Cu3HfO11Ta3 (C2/c, no. 15)
functional: r2SCAN+U
total magnetization: 0.00 μB per formula unit

Ga4Re (P4/mmm, no. 123)
functional: r2SCAN
total magnetization: 0.00 μB per formula unit

F5O2Ru2 (P-1, no. 2)
functional: r2SCAN
total magnetization: 0.00 μB per formula unit

ErFSe (P4/nmm, no. 129)
functional: PBEsol
remark: another spin order may be lower
total magnetization: 2.87 μB per formula unit

Al2CoFeIr2Zr2 (P-4m2, no. 115)
functional: PBEsol
remark: other calculations of this phase find no net moment
total magnetization: 0.81 μB per formula unit

Heusler AlCo2Ti
functional: B3LYP
remark: in its own antiferromagnetic order
total magnetization: 0.00 μB per formula unit

Mn2NbNi9 (P4/mmm, no. 123)
functional: r2SCAN
total magnetization: 11.3 μB per formula unit

CTh (P6_3/mmc, no. 194)
functional: PBEsol
total magnetization: 0.00 μB per formula unit

CoCu (P-6m2, no. 187)
functional: PW91
total magnetization: 1.65 μB per formula unit

FeNbSn (F-43m, no. 216)
functional: r2SCAN
total magnetization: 1.00 μB per formula unit

CaIrO3-type Al2O3
functional: r2SCAN
total magnetization: 0.00 μB per formula unit

MnPd2Zn (I4/mmm, no. 139)
functional: PBE
total magnetization: 0.00 μB per formula unit

BaFe4Mn2O11 (Cc, no. 9)
functional: r2SCAN+U
total magnetization: 6.00 μB per formula unit

CuPRb2 (Cmcm, no. 63)
functional: HSE06
total magnetization: 0.00 μB per formula unit

Co5Cu (P-62m, no. 189)
functional: vdW-DF2
remark: another spin order may be lower
total magnetization: 7.98 μB per formula unit

FeMnNbTi (F-43m, no. 216)
functional: r2SCAN
total magnetization: 0.00 μB per formula unit

CrFe3Se4 (P-43m, no. 215)
functional: OFR2
remark: doubtful; another spin order may be lower
total magnetization: 8.0 μB per formula unit

Ir7Sc (Fm-3m, no. 225)
functional: r2SCAN
total magnetization: 0.00 μB per formula unit

MoSe8TaTi2 (Cm, no. 8)
functional: rVV10
remark: another spin order may be lower
total magnetization: 0.89 μB per formula unit

K2MgMo2O8·2H2O (P-1, no. 2)
functional: r2SCAN+rVV10
total magnetization: 0.00 μB per formula unit

C2CuU (P4/nmm, no. 129)
functional: PBEsol
remark: another spin order may be lower
total magnetization: 0.74 μB per formula unit

AuBr5Fe (C2/c, no. 15)
functional: r2SCAN+U+rVV10
total magnetization: 0.00 μB per formula unit

Ag6F12Rh (R-3, no. 148)
functional: r2SCAN
remark: the magnetic order is undecided
total magnetization: 3.00 μB per formula unit

Al3Be2Cu2LiMg2S10 (P2_1, no. 4)
functional: r2SCAN
total magnetization: 0.00 μB per formula unit

La5Th3Ti4N14 (P4mm)
functional: r2SCAN
total magnetization: 0.00 μB per formula unit

MoNa3O4 (Pmn2_1, no. 31)
functional: r2SCAN+U
remark: the magnetic order is undecided
total magnetization: 1.00 μB per formula unit

Heusler MgNi2In (Fm-3m)
functional: r2SCAN
total magnetization: 0.00 μB per formula unit

NaLaTe2 (Fd-3m)
functional: PBE
total magnetization: 0.00 μB per formula unit

Hf2N4Si (Fd-3m, no. 227)
functional: r2SCAN
total magnetization: 0.00 μB per formula unit

Ba2HfO6V (P4/mmm, no. 123)
functional: PBE+U
remark: another spin order may be lower
total magnetization: 1.0 μB per formula unit

C2H8Cl3CuN (C2/c)
functional: r2SCAN+rVV10
total magnetization: 0.00 μB per formula unit

Na2O3Si (Cc, no. 9)
functional: r2SCAN+rVV10
total magnetization: 0.00 μB per formula unit